Simulation summary

rhombohedral VIn3Tl3Br8 (R-3m) was studied in r²SCAN+U+rVV10, where its net magnetic moment μ equals 0.00 μB/atom.
Cu2Sb-type manganese aluminum germanide (P4/nmm) (at 5 GPa) was studied in DFT-HSE06, where its net magnetic moment μ equals 1.12 μB/atom. In experiments on MnAlGe (Cu2Sb type, P4/nmm) at ambient pressure, the saturation moment per atom is 0.567 μB (spontaneous moment).
FeTi3S6 (P-31c) was studied in DFT-r2SCAN, where its net magnetic moment μ equals 0.00 μB/atom. Experiment gives FeTi3S6 (phase not stated) a saturation moment per atom of 0.21 μB (saturation moment, per intercalated metal atom).
cubic Tl13Na4Rb6 (Im-3) was studied in r²SCAN+rVV10, where its net magnetic moment μ equals 0.00 μB/atom.
Within r²SCAN+U, CeHg2In3Cl6 (C2/m) is found to have a net magnetic moment μ of 0.08 μB/atom.
B1 barium monoxide was studied in DFT-r2SCAN, where its net magnetic moment μ equals 0.00 μB/atom.
Within DFT-PBEsol, orthorhombic TiZr2N (Immm) is found to have a net magnetic moment μ of 0.00 μB/atom.
Within DFT-r2SCAN, orthorhombic In4Au2Ce (Pnma) is found to have a net magnetic moment μ of 0.08 μB/atom.